First-principles data

Within OFR2, TaCo (P4/mmm, no. 123) is found to have a unit cell volume (2 atoms) of 27.36 Å³ and a volume per atom of 13.68 Å³.
Within DFT (PBE), BaPbTiSnO₆ (Ama2, no. 40) is found to have a unit cell volume of 610.7 Å³ and a number of formula units Z of 4.
Within DFT-LDA, Al₃PAs₂ (Imm2, no. 44) is found to have a volume of the unit cell (12 atoms) of 258.2 Å³.
Within MEAM (force field), MnFe₂ (Cmmm, no. 65) is found to have a volume of the conventional unit cell of 142.9 Å³ and a number of atoms in the cell of 12.
Within DFT (r2SCAN), TiPdNiAl (F4̄3m, no. 216) is found to have a unit cell volume (Z = 4) of 220.9 Å³.
Within DFT (r2SCAN), MnPd₆Cu₂ (C2/m, no. 12) is found to have a cell volume (18 atoms) of 259.0 Å³ and a volume per atom of 14.39 Å³.
Within r2SCAN+rVV10, Cs3Tl5 (R3m) is found to have a unit cell volume (hexagonal axes) of 1920 Å³ and a number of formula units Z of 6.
MgMnTi2O6 (R3) was studied in r2SCAN+U, where its cell volume V (hexagonal axes) equals 317.1 Å³, its number of formula units Z equals 3 and its volume per atom equals 10.57 Å³.
MnOs3 (P-6m2) was studied in DFT (r2SCAN), where its conventional cell volume equals 55.88 Å³ and its number of atoms in the cell equals 4.
Ni₇CuSb₂ (C2/m, no. 12) was studied in DFT (r2SCAN), where its conventional cell volume equals 245.0 Å³, its number of formula units Z equals 2 and its volume per atom equals 12.25 Å³.
Within DFT (PBEsol), hcp iron (P6₃/mmc, no. 194) is found to have a volume of the unit cell of 19.59 Å³, a number of atoms in the cell of 2 and a volume per atom of 9.794 Å³.
HfGe (Cmcm, no. 63) was studied in DFT (PBEsol), where its conventional cell volume (Z = 4) equals 142.1 Å³.
IrPt2NiSi4 (Pm) was studied in PET-OMat-S (machine-learned potential), where its volume of the conventional unit cell equals 115.0 Å³ and its number of formula units Z equals 1.
HgAlSI (P3m1, no. 156) was studied in DFT (PBEsol), where its cell volume V (Z = 1) equals 114.8 Å³ and its volume per atom equals 28.70 Å³.
Within DFT (PBEsol), ScNbB2 (Amm2) is found to have a volume of the conventional unit cell (Z = 2) of 95.61 Å³.
K₃CuMg₂F₉ (C2/m, no. 12) was studied in DFT (r2SCAN), where its cell volume V equals 383.7 Å³ and its number of formula units Z equals 2.
Within DFT (r2SCAN), GdPd2Ga (Pnma) is found to have a cell volume of 295.7 Å³, a number of atoms in the cell of 16 and a volume per atom of 18.48 Å³.
Within DFT (PBE), scandium niobate (ScNbO₄) (Pmc2₁, no. 26) is found to have a conventional cell volume of 135.3 Å³ and a number of formula units Z of 2.
Ruddlesden-Popper Sr₂ZrO₄ (I4/mmm, no. 139) was studied in DFT (r2SCAN), where its volume of the conventional unit cell equals 216.6 Å³ and its number of formula units Z equals 2.
Within r2SCAN+U+rVV10, In₃VCl₆ (P2₁/c, no. 14) is found to have a unit cell volume of 527.6 Å³, a number of atoms in the cell of 20 and a volume per atom of 26.38 Å³.
Within hybrid DFT (HSE06), Ta4AuIn3 (P4/mmm) is found to have a unit cell volume of 150.2 Å³ and a number of atoms in the cell of 8.
Within MACE-MPA-0 (machine-learned potential), rock-salt HgO (Fm-3m) is found to have a unit cell volume (Z = 4) of 120.2 Å³.
beta-V2O5 (P21/m) was studied in r2SCAN+U+rVV10, where its cell volume V equals 156.0 Å³ and its number of formula units Z equals 2.
Within DFT (r2SCAN), SrScGeH (P6̄m2, no. 187) is found to have a cell volume of 84.00 Å³ and a number of formula units Z of 1.
Within DFT (r2SCAN), LaGaAsBi (C222₁, no. 20) is found to have a unit cell volume (16 atoms) of 427.6 Å³.
Within MACE-MPA-0 (machine-learned potential), CsNaIn₂O₂ (Cm, no. 8) is found to have a volume of the conventional unit cell of 320.5 Å³ and a number of formula units Z of 2.
Within HSE06+D3, LiSnF₃ (R3m, no. 160) is found to have a cell volume V (hexagonal axes, 15 atoms) of 196.3 Å³ and a volume per atom of 13.09 Å³.
Within DFT-LDA, MgZnSe2 (P-4m2) is found to have a unit-cell volume of 94.05 Å³, a number of formula units Z of 1 and a volume per atom of 23.51 Å³.
CeRu4Si4 (I4/mmm) was studied in DFT (r2SCAN), where its unit-cell volume (18 atoms) equals 267.7 Å³.
Within r2SCAN+D4, thortveitite-type Mn2P2O7 (C2/m) is found to have a conventional cell volume of 249.9 Å³, a number of atoms in the cell of 22 and a volume per atom of 11.36 Å³.
La4AgTe3 (P2/c) was studied in DFT (r2SCAN), where its unit cell volume equals 538.7 Å³ and its number of atoms in the cell equals 16.
TaTiC (Cm, no. 8) was studied in DFT (r2SCAN), where its unit cell volume (18 atoms) equals 241.5 Å³.